Simulation summary

Task: estimate the r2SCAN result for InAl2B2Sb4P (Imm2) (on the lattice of InAl2B2Sb4As).
Answer: ⟨dNN⟩ 2.356 Å and avg. NN distance at the P site (4 neighbors) 2.461 Å

Task: estimate the PBEsol result for a film with its surfaces parallel to the (001) planes of CoMoGe (thickness t ≈ 14 Å (ordered-cell indices), Hf substitution at the outermost Mo sites).
Answer: ⟨dNN⟩ 2.411 Å, geometric thickness (center to center of the outermost atoms) 12.93 Å and separation between a replacement atom and the closest atom in the rest of the thin film 2.628 Å

Task: estimate the PBEsol result for a film with its surfaces parallel to the (010) planes of Zr3Fe2Si4 (thickness t ≈ 8 Å (ordered-cell indices), Mn substitution at the outermost Fe sites).
Answer: ⟨dNN⟩ 2.426 Å, geometric thickness (center to center of the outermost atoms) 6.235 Å and separation between a replacement atom and the closest atom in the rest of the thin film 2.349 Å

Task: estimate the r2SCAN result for WBi2O6 (Aea2, no. 41) (-2.25% strain along [010], no Poisson relaxation).
Answer: ⟨dNN⟩ 1.981 Å and maximum first-shell O–neighbour separation r_max 2.762 Å

Q: What does HSE06 give for an AgMgRbTe2(1 0 0) slab (I-4m2, no. 119) (thickness t = 9.0 Å)?
A: The ⟨dNN⟩ is 2.941 Å and the shortest interatomic contact is 2.678 Å.

Q: What does PBEsol give for a Ni2Pt5Co2Fe(1 1 0) slab (P2/m, no. 10) (thickness t = 4.6 Å)?
A: The ⟨dNN⟩ is 2.444 Å, the slab thickness between the outermost nuclei is 3.979 Å and the shortest interatomic contact is 2.349 Å.

Task: estimate the r2SCAN result for an Ir4Mn(0 0 1) slab (I4/m, no. 87) (thickness t = 7.6 Å) (remark: not the ground state).
Answer: ⟨dNN⟩ 2.624 Å, slab thickness between the outermost nuclei 6.074 Å and shortest interatomic contact 2.607 Å

Q: What does r2SCAN give for IrW2Ti (P42/mmc, no. 131) (constrained to the TiV2Ir lattice)?
A: The ⟨dNN⟩ is 2.474 Å and the avg. NN distance at the W site (14 neighbors) is 2.809 Å.

Task: estimate the r2SCAN result for CuRuZr4 (Cmmm, no. 65) ((100) plane strained biaxially by +1%, remaining dimensions unchanged).
Answer: ⟨dNN⟩ 2.843 Å, minimum first-shell coordination distance d_min of Zr 2.840 Å and maximum first-shell Zr–neighbour separation r_max 3.318 Å

Task: estimate the r2SCAN result for Y3LuC3 (Cc) (on the lattice of LuSc3C3).
Answer: ⟨dNN⟩ 2.319 Å and avg. NN distance at the Y site (3 neighbors) 2.356 Å

Q: What does r2SCAN give for Al2GaB2P5 (Imm2, no. 44) (constrained to the GaAl2B2As5 lattice)?
A: The ⟨dNN⟩ is 2.288 Å and the avg. NN distance at the P site (4 neighbors) is 2.314 Å.

Q: What does r2SCAN give for ReCaF6 (R-3m, no. 166) (constrained to the SrReF6 lattice)?
A: The ⟨dNN⟩ is 2.027 Å and the avg. NN distance at the Ca site (6 neighbors) is 2.360 Å.

Q: What does PBEsol give for a Sn4CaSe6(0 1 0) slab (Cmm2, no. 35) (thickness t = 8.8 Å)?
A: The ⟨dNN⟩ is 2.732 Å, the slab thickness between the outermost nuclei is 6.396 Å and the shortest interatomic contact is 2.680 Å.

Task: estimate the PBEsol result for a BiIn(1 0 0) slab (P4/nmm, no. 129) (thickness t = 9.8 Å).
Answer: ⟨dNN⟩ 3.116 Å, slab thickness between the outermost nuclei 7.210 Å and shortest interatomic contact 3.110 Å

Q: What does r2SCAN give for Hg2ZnTe3 (Cmc21, no. 36) (constrained to the CdHg2Te3 lattice)?
A: The ⟨dNN⟩ is 2.778 Å and the avg. NN distance at the Zn site (4 neighbors) is 2.719 Å.

Task: estimate the r2SCAN result for a SnSr2(0 0 1) slab (Pnma, no. 62) (thickness t = 15.0 Å).
Answer: ⟨dNN⟩ 3.342 Å, slab thickness between the outermost nuclei 13.28 Å and shortest interatomic contact 3.298 Å